Computed values

Ta3S8Br6 in P-1 was studied in r²SCAN+rVV10, where its unit cell volume (34 atoms) equals 881.3 Å³.